Computed values

Q: What does optB88-vdW give for NbSTe (space group P-3m1, No. 164)?
A: The unit-cell volume is 143.5 Å³ and the number of atoms in the cell is 6.

Task: estimate the PET-MAD-S 1.6+D3(BJ) (machine-learned potential) result for K₄In₄AsP₃ (space group P1, No. 1).
Answer: unit cell volume 347.3 Å³ and number of formula units Z 1

Task: estimate the PET-OMat-S (machine-learned potential) result for hcp Pb (space group P6₃/mmc, No. 194).
Answer: unit cell volume (2 atoms) 64.88 Å³

Q: What does DFT-PBEsol give for Cd₆S₅Te (space group P3m1, No. 156)?
A: The unit-cell volume is 314.6 Å³ and the number of formula units Z is 1.